P4/mmm MnIr(110) on Pna21 CdP2(100); r²SCAN+rVV10 with HSE06 band edges (remark: this method failed a lab check: a barrier's change between two metals on one substrate); n-type Schottky barrier height 1.00 eV; p-type Schottky barrier height 1.12 eV
amorphous Ga0.9Sn0.1O1.55 on GaN; r²SCAN with hybrid band edges (remark: a learned potential made the glass; this method failed a lab check: barrier for electrons); conduction-edge offset (insulator relative to the semiconductor) 0.103 eV
C in place of Si at the interface of NiSi2(001) on Si(001), 1.69×10¹⁴ per cm²; r2SCAN meta-GGA (remark: another sort of site lies lower; an idealized interface; this method failed its lab check); electron SBH 0.36 eV; hole Schottky barrier height 0.42 eV
Cmcm HfTe₅(010) contact on Fm3̄m Rb₂O(111); r²SCAN+rVV10 with HSE06 band edges (remark: this method failed a lab check: a barrier's change between two metals on one substrate); n-type Schottky barrier height 2.02 eV; p-type Schottky barrier height 0.731 eV
R-3c Zr3O(0001) on Fm-3m HfO2(111); r²SCAN+rVV10 with HSE06 band edges (remark: this method failed a lab check: a barrier's change between two metals on one substrate); n-type Schottky barrier height 1.12 eV; p-type Schottky barrier height 4.31 eV
Cmcm YSi(010) contact on P6₃/mmc LiO(101̄0); r²SCAN+rVV10 with HSE06 band edges (remark: this method failed a lab check: a barrier's change between two metals on one substrate); n-type Schottky barrier height 1.32 eV; p-type Schottky barrier height 3.05 eV
W(110)/ScPO₄(100) (zircon structure); r²SCAN+rVV10 with HSE06 band edges; n-type Schottky barrier height 2.07 eV
Pm3̄m YbHg(110) contact on F4̄3m AlSb(110); r²SCAN+rVV10 with HSE06 band edges (remark: this method failed a lab check: a barrier's change between two metals on one substrate); n-type Schottky barrier height 0.931 eV; p-type Schottky barrier height 0.624 eV
I4̄ Ti₃Ge(110) contact on F4̄3m SiC(110); r²SCAN+rVV10 with HSE06 band edges (remark: this method failed a lab check: a barrier's change between two metals on one substrate); n-type Schottky barrier height 0.51 eV; p-type Schottky barrier height 1.72 eV
Fm3̄m Co(100) contact on R3̄m B₆O(011̄2); r²SCAN+rVV10 with HSE06 band edges (remark: this method failed a lab check: a barrier's change between two metals on one substrate); n-type Schottky barrier height 1.22 eV; p-type Schottky barrier height 1.58 eV
Ta₂Se/monolayer HfS₂ junction; r²SCAN+rVV10 with HSE06 band edges (remark: this method failed a lab check: a barrier's change between two contacts, against spectra); n-type Schottky barrier height 0.229 eV; p-type Schottky barrier height 1.82 eV
Fd-3m LuRh2(100) on P63mc AlN(11-20); r²SCAN+rVV10 with HSE06 band edges (remark: this method failed a lab check: a barrier's change between two metals on one substrate); n-type Schottky barrier height 3.15 eV; p-type Schottky barrier height 2.49 eV
Pnma Ni₂Si(001) contact on I4̄2d CuBSe₂(110); r²SCAN+rVV10 with HSE06 band edges (remark: this method failed a lab check: a barrier's change between two metals on one substrate); n-type Schottky barrier height 1.57 eV; p-type Schottky barrier height 0.78 eV
I4/mcm Co₂B(110) contact on P6₃mc InN(0001)A; r²SCAN+rVV10 with HSE06 band edges (remark: this method failed a lab check: a barrier's change between two metals on one substrate); n-type Schottky barrier height -0.29 eV; p-type Schottky barrier height 0.97 eV
C₄₉-TiSi₂ on Si(111); r²SCAN with HSE06 band edges (remark: this method failed its lab check); n-type Schottky barrier height 0.47 eV; p-type Schottky barrier height 0.65 eV
Fm3̄m HoTe(100) contact on C2/m As₂Te₃(001); r²SCAN+rVV10 with HSE06 band edges (remark: this method failed a lab check: a barrier's change between two metals on one substrate; 4f levels left out); n-type Schottky barrier height -0.15 eV; p-type Schottky barrier height 0.81 eV
Pm3̄m ScAl₃(111) contact on Pnma GeSe(100); r²SCAN+rVV10 with HSE06 band edges (remark: this method failed a lab check: a barrier's change between two metals on one substrate); n-type Schottky barrier height 0.56 eV; p-type Schottky barrier height 0.77 eV
Ti₅Si₃(0001)/Si₀.₅Ge₀.₅(111) contact; r2SCAN meta-GGA (remark: an idealized interface; this method failed its lab check); electron SBH 0.47 eV; hole Schottky barrier height 0.13 eV
R-3m PtCoO2(0001) on Pn-3m SiC2N4(111); r²SCAN+rVV10 with HSE06 band edges (remark: this method failed a lab check: a barrier's change between two metals on one substrate); n-type Schottky barrier height 3.51 eV; p-type Schottky barrier height 2.06 eV
RuO₂(110)/monolayer PtS₂ junction; r²SCAN+rVV10 with HSE06 band edges (remark: this method failed a lab check: a barrier's change between two contacts, against spectra); n-type Schottky barrier height 1.32 eV; p-type Schottky barrier height 1.33 eV
TaGe₂ on ZnTe(001); r²SCAN with HSE06 band edges (remark: this method failed a lab check: a barrier's change between two contacts on one III–V crystal; this method failed a lab check: a barrier's change between two nitrides or other such compounds on Si or Ge); n-type Schottky barrier height 1.07 eV; p-type Schottky barrier height 0.89 eV
Pt₃Sn(111)/KCl(001) (rock salt structure); r²SCAN+rVV10 with HSE06 band edges; n-type Schottky barrier height 3.42 eV
Zn(0001)/monolayer PtSe₂ junction; r²SCAN+rVV10 with HSE06 band edges (remark: this method failed a lab check: a barrier's change between two contacts, against spectra); n-type Schottky barrier height 0.601 eV; p-type Schottky barrier height 1.14 eV
Hf3Si2 on diamond(110); r²SCAN with HSE06 band edges (remark: this method failed its lab check); n-type Schottky barrier height 4.15 eV; p-type Schottky barrier height 1.15 eV